Simulation summary

We ran r2SCAN+SOC on Co9 Nb2 W1 (P4/mmm) and found that its spin part of the magnetisation is 0.37 T. We ran DFT (r2SCAN) on Al1 Ga3 O16 Sb4 (C2) and found that its computed VBM–CBM gap is 2.22 eV. When In2 S1 Se1 (P-6m2) ((0001)-plane biaxial strain: -1%) is calculated with r2SCAN+D3(BJ), the electron band mass is 0.16 m_0. When Bi2 S2 Se1 (Immm) is calculated with HSE06+SOC, the a-axis Seebeck coefficient α$_a$ (undoped, T = 300 K) is -174 μV/K, the a-axis Seebeck coefficient α$_a$ (undoped, T = 600 K) is -234 μV/K, the a-axis Seebeck coefficient α$_a$ (undoped, T = 900 K) is -226 μV/K, the undoped b-axis Seebeck coefficient at room temperature is 109 μV/K, the undoped b-axis Seebeck coefficient at 600 K is 81 μV/K and the undoped b-axis Seebeck coefficient at 900 K is 56 μV/K. When Si on Ga's site in Ag2GaBS4 (I-4) (in the growth that favours it most) is calculated with r2SCAN with HSE06 band edges, the energy of defect formation with the Fermi level at the gap centre is 1.09 eV. We ran DFT (r2SCAN) on Ag1 C2 Cs2 O6 (C2/m) and found that its electron band mass is 0.54 m_0. When Fe4 Nd2 Rh13 (R3m) is calculated with DFT (r2SCAN), the V/N is 15.5 Å³ per atom. We ran DFT (r2SCAN) on NbAl4 (I4/m) and found that its density is 4.159 g/cm3, its mean nearest-neighbour distance is 2.719 Å, its a-axis lattice constant is 6.549 Å, its lattice parameter c is 3.739 Å and its mean bond length between the Nb site and its 12 nearest neighbours is 2.822 Å. We ran DFT (r2SCAN) on A15 W$_3$Si and found that its compression modulus is 298 GPa. We ran hybrid DFT (HSE06) on sulfur on the nitrogen site in C4 N5 Rb1 (P2$_1$/c) (4e site (0.12, 0.63, 0.91)) and found that its (+1/0) CTL above the VBM is 3.09 eV and its (+1/0) CTL below the CBM is 1.91 eV. We ran r2SCAN with HSE06 band edges on O vacancy in CaGeO3 perovskite (Pnma) (site 8d at 0.21 0.54 0.71, in the growth that favours it most) and found that its formation energy in the +2 charge state with the Fermi level at the valence band maximum is -3.87 eV, its formation energy in the +1 charge state with the Fermi level at the valence band maximum is -0.81 eV, its formation energy in the 0 charge state with the Fermi level at the valence band maximum is 2.26 eV, its formation energy in the -1 charge state with the Fermi level at the valence band maximum is 6.38 eV and its formation energy in the -2 charge state with the Fermi level at the valence band maximum is 10.64 eV. When the Nb1 Rh1 Ta2(331) surface (Fm-3m) is calculated with DFT (r2SCAN), the surface energy per unit area is 2.79 J m-2. We ran DFT (r2SCAN) on C5 Si2 Ta2 Ti1 (P3m1) (P3m1 site ordering, fraction of unlike pairs = 20%) and found that its V/N is 12.4 Å³ per atom. We ran BLYP on Pt5Zn (Cmmm) and found that its V/N is 16.3 Å³ per atom. We ran DFT (r2SCAN) on Pt3 Ti5 (P-4m2) (remark: metallic, and in good metals electrons carry most of the heat) and found that its B/G is 2.31, its longitudinal sound velocity is 5.21 km s⁻¹, its shear sound velocity is 2.73 km s⁻¹, its mean sound speed is 3.06 km s⁻¹, its T$_{Debye}$ is 364 K and its minimum lattice contribution to the thermal conductivity is 0.95 W/m-K. When Gd2 S5 Sn1 (Pbam) (absolute temperature 300 K) is calculated with DFT (r2SCAN), the lattice contribution to the thermal conductivity is 3.4 W/m-K, the isotopically pure lattice thermal conductivity is 3.4 W/m-K, the κ$_L$ at 100 nm grain size is 2.4 W/m-K, the phononic thermal diffusivity is 1.9 mm²/s, the volumetric heat capacity at constant volume is 1.80 MJ/(m³ K) and the anharmonic phonon linewidth as a percentage of phonon frequency (weighted by heat capacity) is 1.9. When Ca1 Cd1 O6 Sr1 Te1 (Cm) is calculated with DFT-PBEsol, the lowest optical-branch frequency at the BZ center (negative for an imaginary mode) is 19.81 cm-1, the ⟨ε$_∞$⟩ is 4.310 and the long-wavelength refractive index n$_∞$ averaged over polarisation directions is 2.076. When YUSe4 (C2/m) is calculated with r2SCAN+rVV10, the ionisation energy I of the free-standing layer is 6.46 eV, the single-layer electron affinity is 5.43 eV, the layer height h from lowest to highest nucleus is 3.04 Å, the d$_{interlayer}$ (bulk) is 6.13 Å and the closest atomic contact between neighboring layers is 3.87 Å. When As2 Zn1 (P2$_1$/c) is calculated with DFT (r2SCAN), the conduction band edge slope dE_c/dT at room temperature with fixed lattice parameters is -0.10 meV/K, the fixed-lattice zero-point renormalisation of the conduction band edge is -15 meV and the conduction band edge shift at room temperature (fixed lattice) is -37 meV. We ran r2SCAN+U on Ca1 Co1 O5 Te1 (C2/c) and found that its E above hull is 16 meV/atom, its density is 4.87 g/cm3 and its formation enthalpy with spin-orbit coupling is -1.859 eV atom⁻¹. When Ge2Sn (Imm2) is calculated with DFT-PBEsol, the density of states within about 0.2 eV of the Fermi energy is 0.053 states/eV per atom. We ran DFT (r2SCAN) on CuAg5Au2 (Pbam) and found that its DOS at the Fermi level (SOC included) is 0.27 per eV per atom. We ran DFT (r2SCAN) on Ce1 K1 Li1 O3 (P2$_1$/m) and found that its electron band mass is 32.00 m_0. When Cu1 Ga2 Mg3 (Ibam) is calculated with DFT (r2SCAN), the ρλ along the worst axis is 23.2 ×10⁻¹⁶ Ω m². We ran r2SCAN with HSE06 band edges on interstitial lithium in alpha-ZnP$_2$O$_6$ (C2/c) (growth conditions most conducive to defect formation) (remark: further charges may be stable) and found that its formation energy in the +1 charge state with the Fermi level at the valence band maximum is -3.26 eV. When K2CaHgSb2 (Ibam) is calculated with r2SCAN+rVV10, the potassium electric field gradient (V$_{zz}$) is -1.17 ×10²¹ V/m², the EFG asymmetry parameter η at the K site is 0.14, the K quadrupolar coupling constant C$_Q$ (absolute value) is 1.71 MHz, the highest K NQR frequency is 0.856 MHz, the calcium electric field gradient (V$_{zz}$) is -1.26 ×10²¹ V/m² and the EFG asymmetry parameter η at the Ca site is 0.91. We ran DFT (r2SCAN) on Nb3Co3C (Fd-3m) and found that its Nb magnetic moment is -0.05 μB. We ran r2SCAN+U on F7 Mn1 Rb1 Zr1 (Cmcm) and found that its formation energy per atom is -3.59 eV atom⁻¹. When the GaAs$_{0.5625}$P$_{0.125}$Sb$_{0.3125}$/InGaAs (In content 37.5%) heterojunction (substrate: AlAs$_{0.75}$Sb$_{0.25}$(001)) is calculated with HSE06+SOC, the CBM of the second layer relative to the first layer is -0.404 eV, the VBM of the first layer relative to the second layer is 0.271 eV, the computed energy gap of the first layer is 0.888 eV and the computed energy gap of the second layer is 0.754 eV. When As1 Hf2 Ni9 (P4/mmm) is calculated with DFT (r2SCAN), the ρλ along the worst axis is 112 ×10⁻¹⁶ Ω m². When HfCu2 (P6/mmm) is calculated with optB86b-vdW (remark: doubtful: it includes the strain energy of another functional's geometry), the formation energy per atom is -0.15 eV atom⁻¹. When a cadmium vacancy in Be1 Cd3 Se4 (P-43m) is calculated with hybrid DFT (HSE06) (remark: further charges may be stable), the (+2/0) CTL above the VBM is 0.52 eV, the (+2/0) CTL below the CBM is 1.60 eV, the (0/−2) CTL above the VBM is 1.02 eV and the (0/−2) CTL below the CBM is 1.10 eV.